First-principles data

Pd8Ge2Bi in C2/m by r²SCAN => real part of the dielectric function at 633 nm -4.9, imaginary part of the relative permittivity at 633 nm 17
Ta6Ru5Rh in C2/m by r²SCAN => real part of the dielectric function at 633 nm 13, imaginary part of the relative permittivity at 633 nm 30
Sc2Pt2Ge3 in Cmcm by r²SCAN => real part of the dielectric function at 633 nm 7.1, imaginary part of the relative permittivity at 633 nm 24
ScCo2SiB in I4mm by r²SCAN => real part of the dielectric function at 633 nm -3.3, imaginary part of the relative permittivity at 633 nm 19
ScB2C2 in Pbam by r²SCAN => real part of the dielectric function at 633 nm 2.3, imaginary part of the relative permittivity at 633 nm 6.1
IrPdZnIn in Pmmm by r²SCAN => real part of the dielectric function at 633 nm -3.4, imaginary part of the relative permittivity at 633 nm 19
HfCuSi2 in P4/nmm by r²SCAN => real part of the dielectric function at 633 nm 0.99, imaginary part of the relative permittivity at 633 nm 23
Ta2MoCo in P4/mmm by r²SCAN => real part of the dielectric function at 633 nm 9.0, imaginary part of the relative permittivity at 633 nm 31
LaRh2Cu4 in I4/mmm by r²SCAN => real part of the dielectric function at 633 nm -4.0, imaginary part of the relative permittivity at 633 nm 20
YCuBi2 in P4/nmm by r2SCAN+rVV10 => real part of the dielectric function at 633 nm 4.2, imaginary part of the relative permittivity at 633 nm 21
CeY3Ru3 in R3m by r²SCAN => real part of the dielectric function at 633 nm 4.4, imaginary part of the relative permittivity at 633 nm 24
Pa2N2Po in I4/mmm by r²SCAN => real part of the dielectric function at 633 nm 11, imaginary part of the relative permittivity at 633 nm 4.4
Ba2MgZnSb4 in I-4m2 by r2SCAN+rVV10 => real part of the dielectric function at 633 nm 6.7, imaginary part of the relative permittivity at 633 nm 3.9
RbKAl2Sn2 in P4mm by r²SCAN => real part of the dielectric function at 633 nm 25, imaginary part of the relative permittivity at 633 nm 15
NbW3 in P4/mmm by r²SCAN => real part of the dielectric function at 633 nm -3.5, imaginary part of the relative permittivity at 633 nm 24
Fe3Si in Immm by r²SCAN => real part of the dielectric function at 633 nm -2.5, imaginary part of the relative permittivity at 633 nm 20
SrAgBi in Pnma by r2SCAN+rVV10 => real part of the dielectric function at 633 nm 21, imaginary part of the relative permittivity at 633 nm 15
TaNiCu in P-6m2 by r²SCAN => real part of the dielectric function at 633 nm 7.6, imaginary part of the relative permittivity at 633 nm 30
Y2MgCu in Cmcm by r²SCAN => real part of the dielectric function at 633 nm -2.8, imaginary part of the relative permittivity at 633 nm 16
Y5Ru2Rh in I4/mcm by r²SCAN => real part of the dielectric function at 633 nm 0.74, imaginary part of the relative permittivity at 633 nm 22
Sc6Pd5Ga in Cmmm by r²SCAN => real part of the dielectric function at 633 nm -4.3, imaginary part of the relative permittivity at 633 nm 6.6
Ta2RuB2 in P4/mbm by r²SCAN => real part of the dielectric function at 633 nm 3.0, imaginary part of the relative permittivity at 633 nm 21
Hf2TiRu in P4/mmm by r²SCAN => real part of the dielectric function at 633 nm 0.67, imaginary part of the relative permittivity at 633 nm 21
Ta6Rh5Ir in Immm by r²SCAN => real part of the dielectric function at 633 nm 9.6, imaginary part of the relative permittivity at 633 nm 22